SevenNet-0 (machine-learned potential) predicts that NbTiCN (space group P3m1) has a lowest zone-center optical phonon frequency (negative if imaginary) of 132.3 1/cm.

PET-OMat-S (machine-learned potential) predicts that hcp hafnium metal (space group P63/mmc) (+2.25% shear strain between [1-100] and [11-20]) has a lowest zone-center optical phonon frequency (negative if imaginary) of 72.62 1/cm.